Simulation summary

We ran r²SCAN+rVV10 on AuCaSb (R3m) and found that its per-atom electron population of the occupied Au(5d) states is 9.8, its Au 5d-band center vs. E_F (occupied states) is -5.24 eV, its per-atom electron population of the occupied Sb(5s) states is 1.8, its Sb 5s-band center vs. E_F (occupied states) is -9.77 eV, its per-atom electron population of the occupied Sb(5p) states is 4.3 and its Sb 5p-band center vs. E_F (occupied states) is -3.01 eV.

When CuNi₈Pd₆ (P1̄) is calculated with r2SCAN, the per-atom electron population of the occupied Ni(3d) states is 8.8, the Ni 3d-band center vs. E_F (occupied states) is -2.04 eV, the per-atom electron population of the occupied Pd(4d) states is 9.3, the Pd 4d-band center vs. E_F (occupied states) is -3.24 eV, the per-atom electron population of the occupied Cu(3d) states is 9.8 and the Cu 3d-band center vs. E_F (occupied states) is -2.50 eV.

We ran r2SCAN on AgGeY₂ (Amm2) and found that its per-atom electron population of the occupied Y(4d) states is 2.0, its Y 4d-band center vs. E_F (occupied states) is -2.03 eV, its per-atom electron population of the occupied Ag(4d) states is 9.7, its Ag 4d-band center vs. E_F (occupied states) is -5.48 eV, its per-atom electron population of the occupied Ge(4s) states is 1.4 and its Ge 4s-band center vs. E_F (occupied states) is -8.54 eV.

When In₅IrLa₃ (P6̄2m) is calculated with r2SCAN, the per-atom electron population of the occupied In(5s) states is 1.1, the In 5s-band center vs. E_F (occupied states) is -5.65 eV, the per-atom electron population of the occupied In(5p) states is 2.1 and the In 5p-band center vs. E_F (occupied states) is -2.23 eV.

We ran r²SCAN+rVV10 on Ag₂Se₃Sn (Cmc2₁) and found that its per-atom electron population of the occupied Ag(4d) states is 9.8, its centre of gravity of the occupied Ag 4d states with respect to the top of the valence band is -3.37 eV, its per-atom electron population of the occupied Sn(5s) states is 1.3, its centre of gravity of the occupied Sn 5s states with respect to the top of the valence band is -8.44 eV, its per-atom electron population of the occupied Sn(5p) states is 2.0 and its per-atom electron population of the occupied Se(4p) states is 4.7.

We ran r2SCAN on As₇Gd₂Ni₁₂ (P6̄) and found that its per-atom electron population of the occupied Gd(5d) states is 2.5, its per-atom electron population of the occupied Gd(4f) states is 7.1, its Gd 4f-band center vs. E_F (occupied states) is -5.28 eV, its per-atom electron population of the occupied Ni(3d) states is 8.9, its Ni 3d-band center vs. E_F (occupied states) is -2.10 eV and its per-atom electron population of the occupied As(4s) states is 1.6.

We ran r2SCAN on Ag2BrF2 (Immm) and found that its per-atom electron population of the occupied Ag(4d) states is 9.7, its Ag 4d-band center vs. E_F (occupied states) is -2.34 eV, its per-atom electron population of the occupied Br(4p) states is 5.3, its Br 4p-band center vs. E_F (occupied states) is -3.30 eV, its per-atom electron population of the occupied F(2p) states is 5.7 and its F 2p-band center vs. E_F (occupied states) is -3.57 eV.

We ran r2SCAN on GeNbZr (P4/nmm) and found that its per-atom electron population of the occupied Ge(4p) states is 3.0 and its Ge 4p-band center vs. E_F (occupied states) is -3.00 eV.

When HfZr3Ge2C2 (P3m1) is calculated with r2SCAN, the per-atom electron population of the occupied Hf(5d) states is 2.9, the per-atom electron population of the occupied Zr(4d) states is 2.9, the per-atom electron population of the occupied Ge(4s) states is 1.5, the Ge 4s-band center vs. E_F (occupied states) is -8.67 eV, the per-atom electron population of the occupied Ge(4p) states is 2.8 and the Ge 4p-band center vs. E_F (occupied states) is -2.76 eV.

When CaF₅Sb (C2/c) is calculated with r2SCAN, the per-atom electron population of the occupied Sb(5s) states is 1.7, the centre of gravity of the occupied Sb 5s states with respect to the top of the valence band is -4.84 eV, the per-atom electron population of the occupied Sb(5p) states is 1.1, the centre of gravity of the occupied Sb 5p states with respect to the top of the valence band is -3.77 eV, the per-atom electron population of the occupied F(2p) states is 5.7 and the centre of gravity of the occupied F 2p states with respect to the top of the valence band is -2.90 eV.

When Np₂CmO₆ (C2) is calculated with r²SCAN+U, the per-atom electron population of the occupied Np(6d) states is 1.4, the centre of gravity of the occupied Np 6d states with respect to the top of the valence band is -4.52 eV, the per-atom electron population of the occupied Np(5f) states is 3.6, the centre of gravity of the occupied Np 5f states with respect to the top of the valence band is -1.62 eV, the per-atom curium 6d orbital population (occupied states) is 1.1 and the center of gravity of occupied Cm 6d states relative to the valence band edge E_v is -3.92 eV.

When C₁₃H₁₅Cl₂NO (P2₁) is calculated with r²SCAN+rVV10, the per-atom electron population of the occupied N(2p) states is 3.8, the centre of gravity of the occupied N 2p states with respect to the top of the valence band is -5.27 eV, the per-atom electron population of the occupied Cl(3p) states is 5.1 and the centre of gravity of the occupied Cl 3p states with respect to the top of the valence band is -3.17 eV.

When C₇H₆N₄S₃ (P2₁) is calculated with r²SCAN+rVV10, the per-atom electron population of the occupied C(2p) states is 2.6, the centre of gravity of the occupied C 2p states with respect to the top of the valence band is -6.34 eV, the per-atom electron population of the occupied H(1s) states is 0.6, the centre of gravity of the occupied H 1s states with respect to the top of the valence band is -6.00 eV, the per-atom electron population of the occupied N(2p) states is 3.3 and the centre of gravity of the occupied N 2p states with respect to the top of the valence band is -5.29 eV.

We ran r2SCAN on CrCu₄Pd₇ (C2/m) and found that its per-atom electron population of the occupied Cr(3d) states is 4.8, its Cr 3d-band center vs. E_F (occupied states) is -1.88 eV, its per-atom electron population of the occupied Pd(4d) states is 9.4, its Pd 4d-band center vs. E_F (occupied states) is -2.61 eV, its per-atom electron population of the occupied Cu(3d) states is 9.8 and its Cu 3d-band center vs. E_F (occupied states) is -2.13 eV.

When Ba₂OTe (P4/nmm) is calculated with r²SCAN+rVV10, the per-atom electron population of the occupied Te(5p) states is 5.3 and the centre of gravity of the occupied Te 5p states with respect to the top of the valence band is -0.83 eV.

We ran r2SCAN on austinite (AsCaHO₅Zn) and found that its per-atom electron population of the occupied Zn(3d) states is 9.9, its centre of gravity of the occupied Zn 3d states with respect to the top of the valence band is -4.10 eV, its per-atom electron population of the occupied H(1s) states is 0.3, its centre of gravity of the occupied H 1s states with respect to the top of the valence band is -6.38 eV, its per-atom electron population of the occupied As(4s) states is 0.5 and its centre of gravity of the occupied As 4s states with respect to the top of the valence band is -8.83 eV.

We ran r2SCAN on GaN₃Zr₄ (P6₃/mmc) and found that its per-atom electron population of the occupied Ga(4s) states is 1.2, its Ga 4s-band center vs. E_F (occupied states) is -6.17 eV, its per-atom electron population of the occupied Ga(4p) states is 2.2, its Ga 4p-band center vs. E_F (occupied states) is -2.44 eV, its per-atom electron population of the occupied Zr(4d) states is 2.6 and its Zr 4d-band center vs. E_F (occupied states) is -3.55 eV.

When TiV₇ (R3̄m) is calculated with r2SCAN, the per-atom electron population of the occupied Ti(3d) states is 3.0, the Ti 3d-band center vs. E_F (occupied states) is -1.43 eV, the per-atom electron population of the occupied V(3d) states is 4.0 and the V 3d-band center vs. E_F (occupied states) is -1.50 eV.

When Au₂BaMgSn (I4̄m2) is calculated with r2SCAN, the per-atom electron population of the occupied Ba(5p) states is 6.0, the Ba 5p-band center vs. E_F (occupied states) is -13.74 eV, the per-atom electron population of the occupied Au(5d) states is 9.8, the Au 5d-band center vs. E_F (occupied states) is -4.76 eV, the per-atom electron population of the occupied Sn(5s) states is 1.7 and the Sn 5s-band center vs. E_F (occupied states) is -7.30 eV.

We ran r2SCAN on Zr2MnPt (P4/mmm) and found that its per-atom electron population of the occupied Zr(4d) states is 3.1, its Zr 4d-band center vs. E_F (occupied states) is -2.34 eV, its per-atom electron population of the occupied Mn(3d) states is 5.6, its Mn 3d-band center vs. E_F (occupied states) is -2.55 eV, its per-atom electron population of the occupied Pt(5d) states is 8.9 and its Pt 5d-band center vs. E_F (occupied states) is -4.07 eV.

When LiNiSe₃U (P2₁/m) is calculated with r2SCAN, the per-atom electron population of the occupied Ni(3d) states is 8.8, the Ni 3d-band center vs. E_F (occupied states) is -1.88 eV, the per-atom electron population of the occupied U(6d) states is 2.4, the per-atom electron population of the occupied U(5f) states is 2.9, the U 5f-band center vs. E_F (occupied states) is -0.87 eV and the per-atom electron population of the occupied Se(4p) states is 4.6.

We ran r2SCAN on F₆GaPa (Fm3̄m) and found that its per-atom electron population of the occupied Pa(5f) states is 1.4, its centre of gravity of the occupied Pa 5f states with respect to the top of the valence band is -3.75 eV, its per-atom electron population of the occupied F(2p) states is 5.4 and its centre of gravity of the occupied F 2p states with respect to the top of the valence band is -3.70 eV.

When C9H8Cl2O (P21/c) is calculated with r²SCAN+rVV10, the per-atom electron population of the occupied C(2p) states is 2.8, the centre of gravity of the occupied C 2p states with respect to the top of the valence band is -4.34 eV, the per-atom electron population of the occupied H(1s) states is 0.7, the centre of gravity of the occupied H 1s states with respect to the top of the valence band is -5.03 eV, the per-atom electron population of the occupied O(2p) states is 4.6 and the centre of gravity of the occupied O 2p states with respect to the top of the valence band is -3.33 eV.

When Cr₂MoSi (Ama2) is calculated with r2SCAN, the per-atom electron population of the occupied Mo(4d) states is 5.4, the Mo 4d-band center vs. E_F (occupied states) is -3.16 eV, the per-atom electron population of the occupied Cr(3d) states is 5.2, the Cr 3d-band center vs. E_F (occupied states) is -2.42 eV, the per-atom electron population of the occupied Si(3p) states is 2.9 and the Si 3p-band center vs. E_F (occupied states) is -4.39 eV.

We ran r2SCAN on IrRu₃Y₂ (P6₃/mmc) and found that its per-atom electron population of the occupied Y(4d) states is 2.1, its Y 4d-band center vs. E_F (occupied states) is -2.49 eV, its per-atom electron population of the occupied Ru(4d) states is 7.3, its Ru 4d-band center vs. E_F (occupied states) is -2.62 eV, its per-atom electron population of the occupied Ir(5d) states is 7.9 and its Ir 5d-band center vs. E_F (occupied states) is -2.98 eV.

We ran r2SCAN on Cl₂ILi₆N (C2/m) and found that its per-atom electron population of the occupied N(2p) states is 5.0, its centre of gravity of the occupied N 2p states with respect to the top of the valence band is -0.25 eV, its per-atom electron population of the occupied I(5p) states is 5.6, its centre of gravity of the occupied I 5p states with respect to the top of the valence band is -2.62 eV, its per-atom electron population of the occupied Cl(3p) states is 5.7 and its centre of gravity of the occupied Cl 3p states with respect to the top of the valence band is -4.18 eV.

We ran r²SCAN+rVV10 on C₁₀H₆Cl₄O₂P₂ (P2₁) and found that its per-atom electron population of the occupied C(2p) states is 2.9, its centre of gravity of the occupied C 2p states with respect to the top of the valence band is -4.58 eV, its per-atom electron population of the occupied H(1s) states is 0.7, its centre of gravity of the occupied H 1s states with respect to the top of the valence band is -5.54 eV, its per-atom electron population of the occupied P(3p) states is 1.6 and its centre of gravity of the occupied P 3p states with respect to the top of the valence band is -5.72 eV.

We ran r²SCAN+rVV10 on Li₂SiSrTe₄ (I4̄2m) and found that its per-atom electron population of the occupied Si(3p) states is 2.5, its per-atom electron population of the occupied Te(5s) states is 1.8, its centre of gravity of the occupied Te 5s states with respect to the top of the valence band is -10.78 eV, its per-atom electron population of the occupied Te(5p) states is 4.8 and its centre of gravity of the occupied Te 5p states with respect to the top of the valence band is -2.17 eV.

When beta-H₃KSi (Pnma) is calculated with r2SCAN, the per-atom electron population of the occupied K(3p) states is 6.0, the centre of gravity of the occupied K 3p states with respect to the top of the valence band is -13.88 eV, the per-atom electron population of the occupied Si(3p) states is 2.9, the centre of gravity of the occupied Si 3p states with respect to the top of the valence band is -2.58 eV, the per-atom electron population of the occupied H(1s) states is 1.2 and the centre of gravity of the occupied H 1s states with respect to the top of the valence band is -4.65 eV.

We ran r²SCAN+rVV10 on Ba₂SbSe₅Sn (Cmc2₁) and found that its per-atom electron population of the occupied Ba(5p) states is 6.0, its Ba 5p-band center vs. E_F (occupied states) is -13.80 eV, its per-atom electron population of the occupied Sn(5s) states is 1.5, its Sn 5s-band center vs. E_F (occupied states) is -7.83 eV, its per-atom electron population of the occupied Sn(5p) states is 2.1 and its per-atom electron population of the occupied Sb(5s) states is 1.9.

When Ti5Bi (P-62m) is calculated with r2SCAN, the per-atom electron population of the occupied Ti(3d) states is 3.0, the Ti 3d-band center vs. E_F (occupied states) is -1.31 eV, the per-atom electron population of the occupied Bi(6s) states is 1.6, the Bi 6s-band center vs. E_F (occupied states) is -12.31 eV, the per-atom electron population of the occupied Bi(6p) states is 3.7 and the Bi 6p-band center vs. E_F (occupied states) is -4.25 eV.

When F₃Pu (P6₃/mmc) is calculated with r²SCAN+U, the per-atom electron population of the occupied Pu(6d) states is 0.9, the centre of gravity of the occupied Pu 6d states with respect to the top of the valence band is -6.21 eV, the per-atom electron population of the occupied Pu(5f) states is 5.2, the centre of gravity of the occupied Pu 5f states with respect to the top of the valence band is -0.57 eV, the per-atom electron population of the occupied F(2p) states is 5.5 and the centre of gravity of the occupied F 2p states with respect to the top of the valence band is -5.33 eV.